Simulation summary

When InGeO3 [P-31m] (at 300 K) is calculated with r2SCAN, the κ_L,a is 23 W/(m·K), the phonon thermal conductivity along b is 23 W/(m·K) and the κ_L along c is 17 W/(m·K). We ran r2SCAN on Ag2MnCr2S6 (silver manganese chromium sulfide) [C2/m, No. 12] (evaluated at temperature T = 600 K) and found that its phononic part of the thermal conductivity is 2.8 W/(m·K), its κ_lat without phonon-isotope scattering is 2.8 W/(m·K), its lattice thermal conductivity at a grain size of 100 nm is 2.6 W/(m·K), its phonon thermal diffusivity is 1.4 mm²/s, its heat capacity at constant volume (C_v) is 1.96 MJ/(m³ K) and its anharmonic phonon linewidth as a percentage of phonon frequency (weighted by heat capacity) is 6.9. When Mg3MnTe4 [P-4m2] (at 300 K) is calculated with r2SCAN+rVV10, the κ_L,a is 10 W/(m·K), the phonon thermal conductivity along b is 10 W/(m·K) and the κ_L along c is 10 W/(m·K). We ran r2SCAN on cubic K2LiAlF6 [Fm-3m] (at 300 K) and found that its phononic part of the thermal conductivity is 2.7 W/(m·K), its κ_lat without phonon-isotope scattering is 2.7 W/(m·K), its lattice thermal conductivity at a grain size of 100 nm is 2.4 W/(m·K), its phonon thermal diffusivity is 0.94 mm²/s, its heat capacity at constant volume (C_v) is 2.91 MJ/(m³ K) and its anharmonic phonon linewidth as a percentage of phonon frequency (weighted by heat capacity) is 5.1. When SrMnSeO6 [P312] (at 300 K) is calculated with r2SCAN+U, the phononic part of the thermal conductivity is 11 W/(m·K), the κ_lat without phonon-isotope scattering is 11 W/(m·K), the lattice thermal conductivity at a grain size of 100 nm is 7.9 W/(m·K), the phonon thermal diffusivity is 4.8 mm²/s, the heat capacity at constant volume (C_v) is 2.35 MJ/(m³ K) and the anharmonic phonon linewidth as a percentage of phonon frequency (weighted by heat capacity) is 0.82. When MgGaRhO4 (magnesium gallium rhodium oxide) [Imma, No. 74] (evaluated at temperature T = 300 K) is calculated with r2SCAN, the phononic part of the thermal conductivity is 52 W/(m·K), the κ_lat without phonon-isotope scattering is 53 W/(m·K), the lattice thermal conductivity at a grain size of 100 nm is 20 W/(m·K), the phonon thermal diffusivity is 18 mm²/s, the heat capacity at constant volume (C_v) is 2.87 MJ/(m³ K) and the anharmonic phonon linewidth as a percentage of phonon frequency (weighted by heat capacity) is 0.51. When MgAl2Se4 (magnesium aluminum selenide) [I-42m, No. 121] (evaluated at temperature T = 600 K) is calculated with r2SCAN+rVV10, the phononic part of the thermal conductivity is 5.8 W/(m·K), the κ_lat without phonon-isotope scattering is 5.9 W/(m·K), the lattice thermal conductivity at a grain size of 100 nm is 4.0 W/(m·K), the phonon thermal diffusivity is 3.6 mm²/s, the heat capacity at constant volume (C_v) is 1.62 MJ/(m³ K) and the anharmonic phonon linewidth as a percentage of phonon frequency (weighted by heat capacity) is 1.8. We ran r2SCAN+rVV10 on PrTeCl [P4/nmm, No. 129] (evaluated at temperature T = 300 K) and found that its phononic part of the thermal conductivity is 4.6 W/(m·K), its κ_lat without phonon-isotope scattering is 4.7 W/(m·K), its lattice thermal conductivity at a grain size of 100 nm is 3.6 W/(m·K), its phonon thermal diffusivity is 3.2 mm²/s, its heat capacity at constant volume (C_v) is 1.44 MJ/(m³ K) and its anharmonic phonon linewidth as a percentage of phonon frequency (weighted by heat capacity) is 1.6. When NaCdPO4 [Pnma, No. 62] (evaluated at temperature T = 600 K) is calculated with r2SCAN, the phononic part of the thermal conductivity is 1.5 W/(m·K), the κ_lat without phonon-isotope scattering is 1.6 W/(m·K), the lattice thermal conductivity at a grain size of 100 nm is 1.4 W/(m·K), the phonon thermal diffusivity is 0.53 mm²/s, the heat capacity at constant volume (C_v) is 2.90 MJ/(m³ K) and the anharmonic phonon linewidth as a percentage of phonon frequency (weighted by heat capacity) is 7.4. When CuAu-ordered CuAlS2 (evaluated at temperature T = 300 K) is calculated with r2SCAN, the κ_L,a is 12 W/(m·K), the phonon thermal conductivity along b is 12 W/(m·K) and the κ_L along c is 8.4 W/(m·K). We ran r2SCAN+rVV10 on Cu2MgSnTe4 (copper magnesium tin telluride) [P-42m, No. 111] (evaluated at temperature T = 300 K) (remark: metallic, and in good metals electrons carry most of the heat; the lattice part leaves out scattering by electrons, so may be too high) and found that its phononic part of the thermal conductivity is 7.0 W/(m·K), its κ_lat without phonon-isotope scattering is 7.1 W/(m·K), its lattice thermal conductivity at a grain size of 100 nm is 3.4 W/(m·K), its phonon thermal diffusivity is 5.2 mm²/s, its heat capacity at constant volume (C_v) is 1.35 MJ/(m³ K) and its anharmonic phonon linewidth as a percentage of phonon frequency (weighted by heat capacity) is 1.4. We ran r2SCAN on BiCu3S4 (bismuth copper sulfide) [Pmn21, No. 31] (evaluated at temperature T = 300 K) (remark: metallic, and in good metals electrons carry most of the heat; the lattice part leaves out scattering by electrons, so may be too high) and found that its κ_L,a is 1.3 W/(m·K), its phonon thermal conductivity along b is 0.94 W/(m·K) and its κ_L along c is 1.2 W/(m·K). We ran r2SCAN on B2 RhIn (evaluated at temperature T = 300 K) (remark: metallic, and in good metals electrons carry most of the heat; the lattice part leaves out scattering by electrons, so may be too high) and found that its phononic part of the thermal conductivity is 9.4 W/(m·K), its κ_lat without phonon-isotope scattering is 9.4 W/(m·K), its lattice thermal conductivity at a grain size of 100 nm is 7.5 W/(m·K), its phonon thermal diffusivity is 3.9 mm²/s, its heat capacity at constant volume (C_v) is 2.42 MJ/(m³ K) and its anharmonic phonon linewidth as a percentage of phonon frequency (weighted by heat capacity) is 1.4. We ran r2SCAN on CuAu-ordered Ga0.5Al0.5N [P-4m2, No. 115] (evaluated at temperature T = 300 K) and found that its phononic part of the thermal conductivity is 140 W/(m·K), its κ_lat without phonon-isotope scattering is 150 W/(m·K), its lattice thermal conductivity at a grain size of 100 nm is 46 W/(m·K), its phonon thermal diffusivity is 58 mm²/s, its heat capacity at constant volume (C_v) is 2.48 MJ/(m³ K) and its anharmonic phonon linewidth as a percentage of phonon frequency (weighted by heat capacity) is 0.33. We ran r2SCAN+rVV10 on MnSbSe2Br [Pnma] (at 300 K) and found that its phononic part of the thermal conductivity is 1.1 W/(m·K), its κ_lat without phonon-isotope scattering is 1.1 W/(m·K), its lattice thermal conductivity at a grain size of 100 nm is 0.88 W/(m·K), its phonon thermal diffusivity is 0.68 mm²/s, its heat capacity at constant volume (C_v) is 1.59 MJ/(m³ K) and its anharmonic phonon linewidth as a percentage of phonon frequency (weighted by heat capacity) is 4.6. When CeBS3 [Pna21] (at 600 K) is calculated with r2SCAN, the κ_L,a is 0.60 W/(m·K), the phonon thermal conductivity along b is 0.70 W/(m·K) and the κ_L along c is 1.0 W/(m·K). We ran r2SCAN+rVV10 on SrCa5Se6 (strontium calcium selenide) [C2/m, No. 12] (evaluated at temperature T = 300 K) and found that its phononic part of the thermal conductivity is 9.1 W/(m·K), its κ_lat without phonon-isotope scattering is 9.6 W/(m·K), its lattice thermal conductivity at a grain size of 100 nm is 5.4 W/(m·K), its phonon thermal diffusivity is 6.1 mm²/s, its heat capacity at constant volume (C_v) is 1.49 MJ/(m³ K) and its anharmonic phonon linewidth as a percentage of phonon frequency (weighted by heat capacity) is 0.82. We ran r2SCAN+rVV10 on Sr2Bi2Te5 (strontium bismuth telluride) [P-3m1, No. 164] (evaluated at temperature T = 300 K) and found that its κ_L,a is 2.1 W/(m·K), its phonon thermal conductivity along b is 2.1 W/(m·K) and its κ_L along c is 0.80 W/(m·K). When Ge2S3 [Pnma, No. 62] (evaluated at temperature T = 600 K) is calculated with r2SCAN+rVV10, the phonon thermal conductivity along b is 3.7 W/(m·K). We ran r2SCAN+U on ScWO4 [Cmmm] (at 600 K) and found that its phononic part of the thermal conductivity is 9.4 W/(m·K), its κ_lat without phonon-isotope scattering is 9.4 W/(m·K), its lattice thermal conductivity at a grain size of 100 nm is 7.2 W/(m·K), its phonon thermal diffusivity is 2.9 mm²/s, its heat capacity at constant volume (C_v) is 3.26 MJ/(m³ K) and its anharmonic phonon linewidth as a percentage of phonon frequency (weighted by heat capacity) is 3.9. We ran r2SCAN on Ga5P3Te2S [Pmm2, No. 25] (evaluated at temperature T = 300 K) and found that its phononic part of the thermal conductivity is 13 W/(m·K), its κ_lat without phonon-isotope scattering is 13 W/(m·K), its lattice thermal conductivity at a grain size of 100 nm is 5.6 W/(m·K), its phonon thermal diffusivity is 7.9 mm²/s, its heat capacity at constant volume (C_v) is 1.59 MJ/(m³ K) and its anharmonic phonon linewidth as a percentage of phonon frequency (weighted by heat capacity) is 0.71. When SrCa4(PO4)3F [P63, No. 173] (evaluated at temperature T = 600 K) is calculated with r2SCAN, the phononic part of the thermal conductivity is 1.1 W/(m·K), the κ_lat without phonon-isotope scattering is 1.1 W/(m·K), the lattice thermal conductivity at a grain size of 100 nm is 1.1 W/(m·K), the phonon thermal diffusivity is 0.38 mm²/s, the heat capacity at constant volume (C_v) is 2.88 MJ/(m³ K) and the anharmonic phonon linewidth as a percentage of phonon frequency (weighted by heat capacity) is 7.6. We ran r2SCAN on Rb2Zr3OF12 [R-3m] (at 600 K) and found that its phononic part of the thermal conductivity is 0.94 W/(m·K), its κ_lat without phonon-isotope scattering is 0.94 W/(m·K), its lattice thermal conductivity at a grain size of 100 nm is 0.92 W/(m·K), its phonon thermal diffusivity is 0.34 mm²/s, its heat capacity at constant volume (C_v) is 2.76 MJ/(m³ K) and its anharmonic phonon linewidth as a percentage of phonon frequency (weighted by heat capacity) is 7.4. We ran r2SCAN on Ca4YO(BO3)3 [Cm, No. 8] (evaluated at temperature T = 300 K) and found that its phonon thermal conductivity along b is 1.5 W/(m·K). Measurements on it find a thermal conductivity of 2.6 W/(m K) (single crystal, along X, 293 K, along dielectric axis X). We ran r2SCAN+rVV10 on La4SbTe2Se [P2/m] (at 300 K) (remark: metallic, and in good metals electrons carry most of the heat; the lattice part leaves out scattering by electrons, so may be too high) and found that its κ_L,a is 15 W/(m·K), its phonon thermal conductivity along b is 16 W/(m·K) and its κ_L along c is 15 W/(m·K). We ran r2SCAN on CuZn2(PO4)2 [P-1, No. 2] (evaluated at temperature T = 600 K) and found that its κ_L,a is 4.3 W/(m·K), its phonon thermal conductivity along b is 3.5 W/(m·K) and its κ_L along c is 2.8 W/(m·K). We ran r2SCAN+U on MnIn2TiO6 (manganese indium titanium oxide) [R3, No. 146] (evaluated at temperature T = 600 K) and found that its κ_L,a is 3.6 W/(m·K), its phonon thermal conductivity along b is 3.6 W/(m·K) and its κ_L along c is 3.5 W/(m·K). When La4Al2O9 [P21/c] (at 300 K) is calculated with r2SCAN, the phononic part of the thermal conductivity is 2.2 W/(m·K), the κ_lat without phonon-isotope scattering is 2.2 W/(m·K), the lattice thermal conductivity at a grain size of 100 nm is 1.6 W/(m·K), the phonon thermal diffusivity is 1.1 mm²/s, the heat capacity at constant volume (C_v) is 2.05 MJ/(m³ K) and the anharmonic phonon linewidth as a percentage of phonon frequency (weighted by heat capacity) is 3.2. We ran r2SCAN+rVV10 on Gd2TeS2 [P-3m1, No. 164] (evaluated at temperature T = 600 K) and found that its phononic part of the thermal conductivity is 1.8 W/(m·K), its κ_lat without phonon-isotope scattering is 1.8 W/(m·K), its lattice thermal conductivity at a grain size of 100 nm is 1.4 W/(m·K), its phonon thermal diffusivity is 1.2 mm²/s, its heat capacity at constant volume (C_v) is 1.52 MJ/(m³ K) and its anharmonic phonon linewidth as a percentage of phonon frequency (weighted by heat capacity) is 3.3. When CsLuS2 (cesium lutetium sulfide) [R-3m, No. 166] (evaluated at temperature T = 600 K) is calculated with r2SCAN+rVV10, the phononic part of the thermal conductivity is 1.9 W/(m·K), the κ_lat without phonon-isotope scattering is 1.9 W/(m·K), the lattice thermal conductivity at a grain size of 100 nm is 1.5 W/(m·K), the phonon thermal diffusivity is 1.3 mm²/s, the heat capacity at constant volume (C_v) is 1.50 MJ/(m³ K) and the anharmonic phonon linewidth as a percentage of phonon frequency (weighted by heat capacity) is 3.9. We ran r2SCAN+U on K2NiO2 (potassium nickel oxide) [I4/mmm, No. 139] (evaluated at temperature T = 300 K) and found that its κ_L,a is 3.3 W/(m·K), its phonon thermal conductivity along b is 3.3 W/(m·K) and its κ_L along c is 4.8 W/(m·K). We ran r2SCAN+U on Ba3NiTa2O9 (barium nickel tantalum oxide) [P-3m1, No. 164] (evaluated at temperature T = 600 K) and found that its phononic part of the thermal conductivity is 3.2 W/(m·K), its κ_lat without phonon-isotope scattering is 3.2 W/(m·K), its lattice thermal conductivity at a grain size of 100 nm is 2.7 W/(m·K), its phonon thermal diffusivity is 1.1 mm²/s, its heat capacity at constant volume (C_v) is 2.87 MJ/(m³ K) and its anharmonic phonon linewidth as a percentage of phonon frequency (weighted by heat capacity) is 3.7.